First-principles data

We ran DFT-r2SCAN on C7H16N6O3 (P-1) and found that its r2SCAN gap without the coupling is 3.20 eV.

We ran r2SCAN+rVV10 on Fr2NiPo2 (Immm) and found that its distance to the next valence band is 0.30 eV.

When the point defect Cl_S in cubic sodium sulfide (under the most favorable growth conditions for the defect) is calculated with r2SCAN with HSE06 band edges, the formation energy with Fermi level in mid gap is -0.61 eV.

When Na3BaSr2BiAs2 (Amm2) is calculated with r2SCAN+rVV10, the field gradient Vzz (As) is 1.73 ×10²¹ V/m², the field gradient's asymmetry (As) is 0.02, the quadrupole coupling size (As) is 13.0 MHz and the highest NQR line (As) is 6.50 MHz.

When valence-band holes in In6Se7 (P21/m) is calculated with r2SCAN with spin–orbit coupling (remark: The undoped crystal's own electrons and holes change the coefficient by 10 μV/K or more up to 10¹⁹ per cm³ at 300 K, up to 10¹⁹ at 600 K and up to 10²⁰ at 900 K, and the second set's often at heavier doping and lower temperature too. Those values, of which some even have their sign reversed, hang on the gap, and on giving electrons and holes the same relaxation time. r2SCAN usually makes a gap too narrow. HSE06 gives these bands a gap of 0.30 eV), the Seebeck coefficient at 300 K (doping 1e+18 per cm³) is 63 μV/K, the Seebeck coefficient at 300 K (doping 1e+19 per cm³) is 167 μV/K, the Seebeck coefficient at 300 K (doping 1e+20 per cm³) is 64 μV/K and the Seebeck coefficient at 300 K (doping 1e+21 per cm³) is 20 μV/K.

When ZrSnO4 (I-4m2) is calculated with DFT-r2SCAN, the lowest optical phonon at the zone centre (negative if imaginary) is 146.1 cm⁻¹, the mean lattice thermal conductivity at 300 K is 19.57 W/(m K), the lattice thermal conductivity across the c axis at 300 K is 23.37 W/(m K) and the mean lattice thermal conductivity at 300 K with a single isotope of each element is 19.91 W/(m K).

We ran r2SCAN+rVV10 on AgSbS3 (R-3) and found that its formation energy is -0.18 eV/atom.

When dimanganese phosphide (Pnma) is calculated with DFT-r2SCAN, the states at the Fermi level per eV per atom of its element (Mn 3d) is 0.32 and the states at the Fermi level per eV per atom of its element (P 3p) is 0.048.

We ran r2SCAN+U shifted to the HSE06 gap on Fe2Cr(PO4)3 (R-3c) and found that its refractive index at long wavelengths is 1.83, its electronic permittivity is 3.33, its refractive index at 589 nm is 1.87, its birefringence at long wavelengths is 0.020, its birefringence at 589 nm is 0.016 and its Abbe number is 22.

We ran DFT-r2SCAN on Na3AlS3 (P21/c) and found that its formation energy is -1.40 eV/atom.

When Mg vacancy in MgIn2S4 (Fd-3m) is calculated with r2SCAN with HSE06 band edges (remark: further charges may be stable), the transition level above valence band (+4/+2) is 0.81 eV, the transition level below conduction band (+4/+2) is 1.94 eV, the transition level above valence band (+2/-2) is 1.14 eV and the transition level below conduction band (+2/-2) is 1.61 eV.

When Hg4SeS (R-3m) is calculated with DFT-PBEsol, the formation energy is -0.02 eV/atom.